Re6OsIr (Pmm2)
functional: r2SCAN meta-GGA
depth of absorption at 30.4 nm by TDDFT: 29.7 nm
depth of absorption at 58.4 nm by TDDFT: 3.8 nm
reflectance at 30.4 nm by TDDFT: 0.51 %
reflectance at 58.4 nm by TDDFT: 47.6 %

LiPdAl<sub>2</sub> (Fm-3m)
functional: r2SCAN meta-GGA
depth of absorption at 30.4 nm by TDDFT: 26.2 nm
depth of absorption at 58.4 nm by TDDFT: 27.2 nm
reflectance at 30.4 nm by TDDFT: 0.40 %
reflectance at 58.4 nm by TDDFT: 4.67 %

MgIr<sub>2</sub>Si<sub>2</sub> (I4/mmm)
functional: r2SCAN meta-GGA
depth of absorption at 30.4 nm by TDDFT: 21.6 nm
depth of absorption at 58.4 nm by TDDFT: 11.1 nm
reflectance at 30.4 nm by TDDFT: 0.81 %
reflectance at 58.4 nm by TDDFT: 16.7 %